Computed values

cubic zirconium dihydride
functional: MACE-MPA-0 (machine-learned potential)
unit cell volume (12 atoms): 111.7 Å³
volume per atom: 9.307 Å³

fcc copper
functional: SevenNet-0 (machine-learned potential)
unit cell volume (4 atoms): 47.15 Å³

orthorhombic Sc2Zr2Si3GeAs4 (Fmm2, No. 42)
functional: HSE12s
volume of the unit cell: 876.5 Å³
number of formula units Z: 4
volume per atom: 18.26 Å³

WPd4 (I4/m)
functional: r2SCAN
unit cell volume (Z = 2): 148.7 Å³

Co4Pt (I4/m)
functional: r2SCAN+rVV10
unit cell volume: 117.4 Å³
number of atoms in the cell: 10

trigonal FePd2O6 (P-31m, No. 162)
functional: r2SCAN+rVV10
cell volume V (Z = 1): 99.81 Å³
volume per atom: 11.09 Å³

monoclinic ferric chloride (Cm, No. 8)
functional: r2SCAN
unit-cell volume (32 atoms): 823.4 Å³
volume per atom: 25.73 Å³

orthorhombic KLi2NbO4 (Ama2, No. 40)
functional: r2SCAN
cell volume V: 453.1 Å³
number of atoms in the cell: 32
volume per atom: 14.16 Å³

rhombohedral LuGaAl2S6 (R3m, No. 160)
functional: r2SCAN
cell volume (hexagonal axes): 647.8 Å³
number of atoms in the cell: 30
volume per atom: 21.59 Å³

tetragonal cobalt arsenide (P4/nmm, No. 129)
functional: r2SCAN+rVV10
unit cell volume: 70.28 Å³
number of atoms in the cell: 4

orthorhombic zinc selenite (Pbca, No. 61)
functional: rev-vdW-DF2
unit cell volume: 541.6 Å³
number of formula units Z: 8

orthorhombic MoPdPt (Cmmm, No. 65)
functional: PET-OMat-S (machine-learned potential)
unit cell volume: 184.1 Å³
number of atoms in the cell: 12

Cr(SO4)2Cl (C2/m)
functional: r2SCAN+U+rVV10
volume of the unit cell (Z = 2): 321.6 Å³

Ca6SnPbNF (F-43m)
functional: HSE06
unit-cell volume: 952.4 Å³
number of atoms in the cell: 40
volume per atom: 23.81 Å³

Sc5In2O2 (Imma)
functional: r2SCAN
cell volume: 688.0 Å³
number of atoms in the cell: 36

orthorhombic Au4CuGa (Cmmm, No. 65)
functional: HSE12
remark: doubtful: it relaxed to a cell whose proportions differ from the given one's by over 8%
conventional cell volume (12 atoms): 194.3 Å³
volume per atom: 16.20 Å³

rhombohedral BaSrLa2CoTe2O12 (R3, No. 146)
functional: r2SCAN
unit cell volume (hexagonal axes): 766.0 Å³
number of atoms in the cell: 57
volume per atom: 13.44 Å³

cubic ZrWNb2 (Fm-3m, No. 225)
functional: LDA
volume of the unit cell: 275.7 Å³
number of atoms in the cell: 16
volume per atom: 17.23 Å³

orthorhombic KSr2Bi (Cmcm, No. 63)
functional: r2SCAN+rVV10
unit cell volume (Z = 4): 743.8 Å³

monoclinic Hf2TiSnS4Se4 (C2/m, No. 12)
functional: r2SCAN+D3(BJ)
unit cell volume (Z = 2): 561.8 Å³

LaZn2SnAs (P4/nmm)
functional: PBEsol
cell volume (Z = 2): 215.2 Å³

cubic chromium nitride (Pm-3m, No. 221)
functional: PBE
cell volume V: 55.62 Å³
number of atoms in the cell: 6

hexagonal LaCuCd (P-62m, No. 189)
functional: PBEsol
cell volume V: 201.0 Å³
number of formula units Z: 3

HfZr2S5Se (P3m1)
functional: LDA
cell volume: 191.4 Å³
number of atoms in the cell: 9

tetragonal CsPb2Cl5 (I4/mcm, No. 140)
functional: LDA
unit-cell volume (32 atoms): 881.1 Å³
volume per atom: 27.53 Å³

Li5AsO (F-43m)
functional: MACE-MPA-0 (machine-learned potential)
volume of the unit cell (Z = 4): 447.2 Å³
volume per atom: 15.97 Å³

monoclinic AlGaO3
functional: PBEsol
unit-cell volume: 202.0 Å³
number of atoms in the cell: 20

orthorhombic In2SnBi (Pmmn, No. 59)
functional: r2SCAN+rVV10
volume of the conventional unit cell (8 atoms): 223.1 Å³

NaSiAsS (Amm2)
functional: r2SCAN+rVV10
volume of the conventional unit cell: 171.5 Å³
number of atoms in the cell: 8

MgZrIrCu (F-43m)
functional: r2SCAN
unit-cell volume: 260.5 Å³
number of atoms in the cell: 16

cubic Li4EuIn (F-43m, No. 216)
functional: r2SCAN
conventional cell volume: 518.6 Å³
number of formula units Z: 4

rhombohedral cadmium titanate (R32, No. 155)
functional: PBE
unit cell volume (hexagonal axes): 367.6 Å³
number of formula units Z: 6